- AsB₃InSb₃ (space group P3m1, No. 156): HSE mean atomic volume 20.6 Å³ per atom
- non-crystalline Sr₀.₄₂Si₀.₃₇Al₀.₂₁O₀.₇₈₄N₀.₄₆₁: HSE (remark: a learned potential made the glass) calculated gap with tail states 3.556 eV
- erbium bismuth iodide ErBiI₆ (space group C2, No. 5): HSE (remark: 4f levels left out) calculated minimum direct band gap 3.68 eV
- F₅Mg₄N (space group C2/m, No. 12): r²SCAN b-axis hole mass m_h,b 0.38 mₑ